- Cu3SiO4 (space group I-42m): spin-polarised G0W0 from r2SCAN (with r2SCAN+U's spin-orbit coupling added) conduction band edge spin splitting (r2SCAN+G0W0 with SOC) 0.00 eV, energy of the lowest unoccupied d level above the conduction band minimum (G0W0 on r2SCAN, with SOC) 0.00 eV